formula, symmetry, method, result
trigonal ordered Ba0.5Ca0.5PtAs, P-3m1, r2SCAN meta-GGA, hyperbolic bandwidth 0.30 eV; ⟨ε_2^inter⟩ (800–2500 nm) 11
hexagonal VHfCAs, P6_3mc, r2SCAN meta-GGA, unscreened plasma energy of the conduction electrons 2.45 eV; smallest principal Drude plasma energy ħω_p 2.33 eV; lowest plasmon energy 21.17 eV; fraction of incident sunlight absorbed by an opaque specimen 46 %; VLT (10 nm film) 28 %; hyperbolic bandwidth 0.00 eV